{"formula": "monoclinic PuY₂Li₃Te₆", "sg": "C2/m, #12", "xc": "r2SCAN+rVV10", "electrons per atom (filled shells, Te 5p)": 4.7, "band centre from the valence band top (filled shells, Te 5p) [eV]": -2.12}
{"formula": "tetragonal InTl₃Br₆", "sg": "P4₂/m, #84", "xc": "r2SCAN+rVV10", "electrons per atom (filled shells, Tl 6s)": 1.9, "band centre from the valence band top (filled shells, Tl 6s) [eV]": -3.29, "electrons per atom (filled shells, Tl 6p)": 0.8, "electrons per atom (filled shells, In 5s)": 0.9, "band centre from the valence band top (filled shells, In 5s) [eV]": -5.79, "electrons per atom (filled shells, In 5p)": 1.5}
{"formula": "orthorhombic Rb₂CsTe₂", "sg": "Cmcm, #63", "xc": "r2SCAN+rVV10", "electrons per atom (filled shells, Te 5p)": 5.0, "band centre from the Fermi level (filled shells, Te 5p) [eV]": -2.18}
{"formula": "orthorhombic Ga₂Sc₃Y", "sg": "Pmc2₁, #26", "xc": "DFT (r2SCAN)", "electrons per atom (filled shells, Y 4d)": 2.0, "band centre from the Fermi level (filled shells, Y 4d) [eV]": -1.40, "electrons per atom (filled shells, Sc 3d)": 1.7, "band centre from the Fermi level (filled shells, Sc 3d) [eV]": -1.12, "electrons per atom (filled shells, Ga 4s)": 1.3, "band centre from the Fermi level (filled shells, Ga 4s) [eV]": -6.20}
{"formula": "Ba3Pd3Ga", "sg": "C2/m", "xc": "DFT (r2SCAN)", "electrons per atom (filled shells, Ga 4p)": 2.5, "band centre from the Fermi level (filled shells, Ga 4p) [eV]": -2.30}
{"formula": "tetragonal Ca₂Ge₂Bi", "sg": "P4/mbm, #127", "xc": "r2SCAN+rVV10", "electrons per atom (filled shells, Bi 6p)": 3.5, "band centre from the Fermi level (filled shells, Bi 6p) [eV]": -2.92}
{"formula": "La3PdAg2In3", "sg": "P-62m", "xc": "DFT (r2SCAN)", "electrons per atom (filled shells, La 5d)": 2.2, "band centre from the Fermi level (filled shells, La 5d) [eV]": -1.97, "electrons per atom (filled shells, La 4f)": 0.2, "band centre from the Fermi level (filled shells, La 4f) [eV]": -1.44, "electrons per atom (filled shells, Pd 4d)": 9.2, "band centre from the Fermi level (filled shells, Pd 4d) [eV]": -3.08}
{"formula": "C14H11N3O2S", "sg": "P-1", "xc": "r2SCAN+rVV10", "electrons per atom (filled shells, N 2p)": 3.0, "band centre from the valence band top (filled shells, N 2p) [eV]": -5.12, "electrons per atom (filled shells, S 3p)": 4.3, "band centre from the valence band top (filled shells, S 3p) [eV]": -1.94}
{"formula": "orthorhombic CaBaCs₂Br₆", "sg": "Pmmn, #59", "xc": "r2SCAN+rVV10", "electrons per atom (filled shells, Cs 5p)": 6.0, "band centre from the valence band top (filled shells, Cs 5p) [eV]": -6.72, "electrons per atom (filled shells, Ba 5p)": 6.0, "band centre from the valence band top (filled shells, Ba 5p) [eV]": -10.83, "electrons per atom (filled shells, Br 4p)": 5.8, "band centre from the valence band top (filled shells, Br 4p) [eV]": -0.87}
{"formula": "orthorhombic InPbTlF₆", "sg": "Imma, #74", "xc": "DFT (r2SCAN)", "electrons per atom (filled shells, Tl 6s)": 1.9, "band centre from the valence band top (filled shells, Tl 6s) [eV]": -1.99, "electrons per atom (filled shells, Tl 6p)": 0.3, "band centre from the valence band top (filled shells, Tl 6p) [eV]": -2.54, "electrons per atom (filled shells, Pb 6s)": 1.9, "band centre from the valence band top (filled shells, Pb 6s) [eV]": -4.59}
{"formula": "monoclinic AuCeCsS₃", "sg": "P2₁/m, #11", "xc": "r2SCAN+rVV10", "electrons per atom (filled shells, Cs 5p)": 6.0, "band centre from the valence band top (filled shells, Cs 5p) [eV]": -8.03, "electrons per atom (filled shells, Au 5d)": 9.6, "band centre from the valence band top (filled shells, Au 5d) [eV]": -3.46, "electrons per atom (filled shells, Ce 5d)": 2.2, "electrons per atom (filled shells, Ce 4f)": 1.0}
{"formula": "cubic PtRuMnHf", "sg": "F4̄3m, #216", "xc": "DFT (r2SCAN)", "electrons per atom (filled shells, Hf 5d)": 3.0, "band centre from the Fermi level (filled shells, Hf 5d) [eV]": -3.52, "electrons per atom (filled shells, Mn 3d)": 5.4, "band centre from the Fermi level (filled shells, Mn 3d) [eV]": -3.30, "electrons per atom (filled shells, Ru 4d)": 7.6, "band centre from the Fermi level (filled shells, Ru 4d) [eV]": -2.50}
{"formula": "PtC4O2N2H10Cl2", "sg": "P-1", "xc": "r2SCAN+rVV10", "electrons per atom (filled shells, C 2p)": 2.9, "band centre from the valence band top (filled shells, C 2p) [eV]": -5.33, "electrons per atom (filled shells, O 2p)": 4.5, "band centre from the valence band top (filled shells, O 2p) [eV]": -5.17, "electrons per atom (filled shells, Cl 3p)": 5.5, "band centre from the valence band top (filled shells, Cl 3p) [eV]": -2.49}
{"formula": "rhombohedral Pt₂CsSe₃", "sg": "R3̄m, #166", "xc": "r2SCAN+rVV10", "electrons per atom (filled shells, Cs 5p)": 6.0, "band centre from the valence band top (filled shells, Cs 5p) [eV]": -8.43, "electrons per atom (filled shells, Pt 5d)": 8.7, "band centre from the valence band top (filled shells, Pt 5d) [eV]": -2.51, "electrons per atom (filled shells, Se 4p)": 4.5, "band centre from the valence band top (filled shells, Se 4p) [eV]": -2.99}
{"formula": "ScCo3Ga2", "sg": "P6/mmm", "xc": "DFT (r2SCAN)", "electrons per atom (filled shells, Sc 3d)": 1.8, "band centre from the Fermi level (filled shells, Sc 3d) [eV]": -2.15, "electrons per atom (filled shells, Co 3d)": 7.8, "band centre from the Fermi level (filled shells, Co 3d) [eV]": -2.42, "electrons per atom (filled shells, Ga 4s)": 1.2, "band centre from the Fermi level (filled shells, Ga 4s) [eV]": -7.34}
{"formula": "monoclinic Ga₄Yb₃Ge₆", "sg": "C2/m, #12", "xc": "DFT (r2SCAN)", "electrons per atom (filled shells, Yb 5d)": 1.7, "band centre from the Fermi level (filled shells, Yb 5d) [eV]": -4.72, "electrons per atom (filled shells, Yb 4f)": 13.8, "band centre from the Fermi level (filled shells, Yb 4f) [eV]": -0.38, "electrons per atom (filled shells, Ga 4s)": 1.0, "band centre from the Fermi level (filled shells, Ga 4s) [eV]": -7.36}
{"formula": "tetragonal Ti₂Ca₃O₇", "sg": "I4/mmm, #139", "xc": "DFT (r2SCAN)", "electrons per atom (filled shells, Ti 3d)": 2.0, "band centre from the valence band top (filled shells, Ti 3d) [eV]": -3.53, "electrons per atom (filled shells, O 2p)": 5.1, "band centre from the valence band top (filled shells, O 2p) [eV]": -2.28}
{"formula": "Rb3ScU2S6", "sg": "C2/m", "xc": "r2SCAN+rVV10", "electrons per atom (filled shells, S 3p)": 4.8, "band centre from the Fermi level (filled shells, S 3p) [eV]": -3.86}
{"formula": "trigonal In₂Zn₂MgBa", "sg": "P3̄m1, #164", "xc": "DFT (r2SCAN)", "electrons per atom (filled shells, Ba 5p)": 6.0, "band centre from the Fermi level (filled shells, Ba 5p) [eV]": -13.84, "electrons per atom (filled shells, Zn 3d)": 10, "band centre from the Fermi level (filled shells, Zn 3d) [eV]": -7.57, "electrons per atom (filled shells, In 5s)": 1.6, "band centre from the Fermi level (filled shells, In 5s) [eV]": -5.69}
{"formula": "tetragonal YSr₄S₅", "sg": "I4/m, #87", "xc": "r2SCAN+rVV10", "electrons per atom (filled shells, Y 4d)": 1.9, "electrons per atom (filled shells, S 3p)": 5.2, "band centre from the Fermi level (filled shells, S 3p) [eV]": -4.51}
{"formula": "monoclinic Th₂CeBa₃N₆", "sg": "C2/m, #12", "xc": "DFT (r2SCAN)", "electrons per atom (filled shells, Ba 5p)": 5.9, "band centre from the valence band top (filled shells, Ba 5p) [eV]": -12.83, "electrons per atom (filled shells, Ce 5d)": 1.8, "band centre from the valence band top (filled shells, Ce 5d) [eV]": -1.91, "electrons per atom (filled shells, Ce 4f)": 0.9, "band centre from the valence band top (filled shells, Ce 4f) [eV]": -0.94}
{"formula": "Y2NiRhAl", "sg": "Imm2", "xc": "DFT (r2SCAN)", "electrons per atom (filled shells, Y 4d)": 2.0, "band centre from the Fermi level (filled shells, Y 4d) [eV]": -2.29, "electrons per atom (filled shells, Ni 3d)": 8.9, "band centre from the Fermi level (filled shells, Ni 3d) [eV]": -1.95, "electrons per atom (filled shells, Rh 4d)": 8.4, "band centre from the Fermi level (filled shells, Rh 4d) [eV]": -2.66}
{"formula": "monoclinic VC₁₀O₆N₃H₈", "sg": "C2, #5", "xc": "r2SCAN+rVV10", "electrons per atom (filled shells, N 2p)": 3.6, "band centre from the valence band top (filled shells, N 2p) [eV]": -5.51, "electrons per atom (filled shells, H 1s)": 0.6, "band centre from the valence band top (filled shells, H 1s) [eV]": -6.34}
{"formula": "triclinic Li₃MnVP₂O₈F₂", "sg": "P1̄, #2", "xc": "r2SCAN+U", "electrons per atom (filled shells, O 2p)": 5.1, "band centre from the valence band top (filled shells, O 2p) [eV]": -4.29, "electrons per atom (filled shells, F 2p)": 5.7, "band centre from the valence band top (filled shells, F 2p) [eV]": -5.69}
{"formula": "monoclinic TiInRbF₆", "sg": "Cm, #8", "xc": "r2SCAN+U", "electrons per atom (filled shells, Rb 4p)": 6.0, "band centre from the valence band top (filled shells, Rb 4p) [eV]": -9.04, "electrons per atom (filled shells, In 5s)": 1.8, "band centre from the valence band top (filled shells, In 5s) [eV]": -0.73, "electrons per atom (filled shells, In 5p)": 0.4, "band centre from the valence band top (filled shells, In 5p) [eV]": -3.91}
{"formula": "Ce4PaO10", "sg": "I4/mmm", "xc": "DFT (r2SCAN)", "electrons per atom (filled shells, Ce 5d)": 1.3, "band centre from the Fermi level (filled shells, Ce 5d) [eV]": -4.89, "electrons per atom (filled shells, Ce 4f)": 0.9, "band centre from the Fermi level (filled shells, Ce 4f) [eV]": -2.67, "electrons per atom (filled shells, Pa 6d)": 1.5, "band centre from the Fermi level (filled shells, Pa 6d) [eV]": -5.78}
{"formula": "LaFeSi2", "sg": "P-1", "xc": "DFT (r2SCAN)", "electrons per atom (filled shells, Si 3p)": 2.9, "band centre from the Fermi level (filled shells, Si 3p) [eV]": -3.27}
{"formula": "monoclinic MoOAsF₉", "sg": "P2₁/c, #14", "xc": "r2SCAN+rVV10", "electrons per atom (filled shells, Mo 4d)": 3.1, "band centre from the valence band top (filled shells, Mo 4d) [eV]": -3.81, "electrons per atom (filled shells, As 4s)": 0.6, "band centre from the valence band top (filled shells, As 4s) [eV]": -8.68, "electrons per atom (filled shells, As 4p)": 0.9, "band centre from the valence band top (filled shells, As 4p) [eV]": -4.84}
{"formula": "monoclinic C₁₂H₈MoN₂O₄Zn", "sg": "P2₁/m, #11", "xc": "r2SCAN+rVV10", "electrons per atom (filled shells, N 2p)": 3.6, "band centre from the valence band top (filled shells, N 2p) [eV]": -4.49, "electrons per atom (filled shells, H 1s)": 0.7, "band centre from the valence band top (filled shells, H 1s) [eV]": -5.85, "electrons per atom (filled shells, Zn 3d)": 9.9, "band centre from the valence band top (filled shells, Zn 3d) [eV]": -4.31}
{"formula": "orthorhombic Ga₂Zn₉Ba₃", "sg": "Immm, #71", "xc": "DFT (r2SCAN)", "electrons per atom (filled shells, Ga 4p)": 3.2, "band centre from the Fermi level (filled shells, Ga 4p) [eV]": -2.95}
{"formula": "CoInSn4", "sg": "C2/c", "xc": "DFT (r2SCAN)", "electrons per atom (filled shells, Sn 5s)": 1.6, "band centre from the Fermi level (filled shells, Sn 5s) [eV]": -6.91, "electrons per atom (filled shells, Sn 5p)": 2.4, "band centre from the Fermi level (filled shells, Sn 5p) [eV]": -3.41}
{"formula": "triclinic C₂₄H₂₄Cl₆Cu₂N₄O₈", "sg": "P1̄, #2", "xc": "r2SCAN+rVV10", "electrons per atom (filled shells, N 2p)": 3.1, "band centre from the valence band top (filled shells, N 2p) [eV]": -4.44, "electrons per atom (filled shells, H 1s)": 0.6, "band centre from the valence band top (filled shells, H 1s) [eV]": -6.01, "electrons per atom (filled shells, Cu 3d)": 9.2, "band centre from the valence band top (filled shells, Cu 3d) [eV]": -2.29}